Simulation summary

Within r2SCAN, Ca2 Pd3 Sb4 Ti1 (P-4m2, no. 115) is found to have a Drude plasma frequency of 3.32 eV, an RMS Fermi velocity of 5.66 ×10⁵ m/s, a ρλ of 29.3 ×10⁻¹⁶ Ω m², a minimum plasma energy ħω_p of 0.26 eV, an ω$_p$,max of 4.07 eV and a product of bulk resistivity and mean free path (ρ$_{0λ}$) along the optimal axis of 19.6 ×10⁻¹⁶ Ω m².
Within r2SCAN+U, B1 Ba1 Fe1 O9 P2 (P-1, no. 2) is found to have an incompressibility of 92 GPa.
Within r2SCAN+rVV10, Cl2 S2 Zr1 (C2/m, no. 12) is found to have a convex hull distance ΔE$_{hull}$ of 0.0 meV per atom, a cohesion energy of 4.62 eV per atom and a density of 3.22 g/cm^3.
Within r2SCAN, Gd1 O9 Ta3 (C2/m, no. 12) (for T = 300 K) is found to have a 50% quantile of the κ$_L$-weighted phonon frequency distribution of 63 cm⁻¹ and a 90% quantile of the κ$_L$-weighted phonon frequency distribution of 237 cm⁻¹.